First-principles data

## Pd1 Pu1 in Pnma
r2SCAN meta-GGA results
μ_Pu: 5.02 μB
μ_Pd: -0.04 μB

## C$_{14}$H$_{24}$FeKN$_8$ in I4/m
r²SCAN+rVV10 results
μ_Fe: 0.88 μB

## La2 Ni3 Ru1 Sb4 in P$\bar{4}$m2
r2SCAN meta-GGA results
μ_Ru: 0.62 μB

## C7H9CoNO7 in P-1, triclinic
r²SCAN+U+rVV10 results
μ_Co: 2.61 μB

## Cl5 Co1 Cs3 in I4/mcm
r²SCAN+U+rVV10 results
μ_Co: 2.57 μB
lab value: ordered moment = 3.2 μB (tetragonal, for Co, neutron diffraction)

## Nb1 Ni1 Rh1 Ru1 in Pmmm
r2SCAN meta-GGA results
μ_Ni: 0.14 μB
μ_Ru: 0.07 μB
μ_Rh: 0.08 μB

## Fe1 Ge1 Ni6 in P4/mmm
r2SCAN meta-GGA results
μ_Fe: 3.23 μB

## Ni1 Sc6 Te2 in P$\bar{6}$2m
r2SCAN meta-GGA results
μ_Ni: 0.05 μB

## B6 Co12 Zr1 in R$\bar{3}$m
r2SCAN meta-GGA results
μ_Zr: -0.21 μB
μ_B: -0.06 μB

## Br8 Ca1 Na2 Pu1 in P2/m
r²SCAN+rVV10 results
μ_Pu: 4.04 μB

## Cs2 La1 Np1 S4 in P$\bar{3}$m1
r²SCAN+rVV10 results
μ_Np: 3.70 μB

## Br6 Cs2 Ti1 Tl1 in P$\bar{1}$
r²SCAN+U+rVV10 results
μ_Ti: 0.89 μB

## F1 S1 U1 in P4/nmm
r2SCAN meta-GGA results
μ_U: 2.52 μB
μ_S: -0.03 μB

## Cu1 Li1 O12 V4 in C2
r2SCAN meta-GGA results
μ_Cu: 1.04 μB

## BaAgSn in P63/mmc
r2SCAN meta-GGA results
μ_Sn: 0.05 μB

## Fe2 O9 Sn1 Sr3 in P$\bar{3}$m1
r²SCAN+U results
μ_Fe: 3.51 μB

## Ce1 Fe2 O9 Sr3 in P$\bar{3}$m1
r²SCAN+U results
μ_Ce: 0.07 μB
μ_Fe: 3.47 μB

## Ti1 V3 in Fm$\bar{3}$m
r2SCAN meta-GGA results
μ_Ti: -0.09 μB

## Ag1 Cr1 S4 Tl2 in C2/c
r²SCAN+rVV10 results
μ_Cr: 1.25 μB

## Au1 Ni1 Pd1 in P4/nmm
r2SCAN meta-GGA results
μ_Ni: 0.90 μB
μ_Pd: 0.17 μB

## Hf1 Se4 U1 in C2/m
r²SCAN+rVV10 results
μ_U: 1.98 μB

## F1 Mn2 O3 in Imma
r²SCAN+U results
μ_F: 0.05 μB

## Np1 P3 Zn3 in P6$_3$/mmc
r2SCAN meta-GGA results
μ_Np: 3.61 μB

## Fe2Pt in C2/m
r2SCAN meta-GGA results
μ_Pt: 0.40 μB

## BaSrCa2Ni in P4/mmm
r2SCAN meta-GGA results
μ_Ba: 0.16 μB
μ_Ni: 0.36 μB

## F6 Na2 Pu1 Tl1 in R3
r2SCAN meta-GGA results
μ_Pu: 4.37 μB

## Ac3 Mg2 O9 Tc1 in P$\bar{3}$m1
r2SCAN meta-GGA results
μ_Tc: 1.11 μB

## Ag1 Cl8 Li2 Np1 in P$\bar{1}$
r²SCAN+rVV10 results
μ_Ag: -0.37 μB
μ_Np: 2.80 μB

## Gd1 N7 Si4 Sr1 in P6$_3$mc
r2SCAN meta-GGA results
μ_Gd: 6.85 μB

## Al1 Co1 Pt6 in P4/mmm
r2SCAN meta-GGA results
μ_Co: 2.41 μB

## Cs2 F4 O2 Pu1 in C2/m
r²SCAN+U results
μ_Pu: 1.67 μB
μ_O: -0.11 μB

## Fe1 Pd2 Pt3 in Cmmm
r2SCAN meta-GGA results
μ_Fe: 3.51 μB